rock-salt SiC [Fm-3m] by PBE => cell volume (Z = 4) 66.68 Å³
Pb2MnTeO6 [Fm-3m, No. 225] by r2SCAN+U => unit cell volume 531.2 Å³, number of formula units Z 4, volume per atom 13.28 Å³
CsLa4Ni9ZnGe10 [Cc, No. 9] by r²SCAN => volume of the conventional unit cell 1890 Å³, number of atoms in the cell 100
Cd3HgSTe3 [R3m, No. 160] by Stillinger-Weber (force field) => unit-cell volume (hexagonal axes) 755.3 Å³, number of atoms in the cell 24
LaZr2Zn9 [R-3m, No. 166] by r²SCAN => cell volume (hexagonal axes) 615.6 Å³, number of formula units Z 3
Ag3SiS4 [Pmn21] by r²SCAN => cell volume (Z = 2) 345.0 Å³
Zn3CdAs8 [C222] by PET-OMat-S (machine-learned potential) => cell volume V 560.8 Å³, number of atoms in the cell 24
ThCuPO [P4/nmm, No. 129] by MACE-MPA-0 (machine-learned potential) => cell volume V 126.0 Å³, number of formula units Z 2, volume per atom 15.75 Å³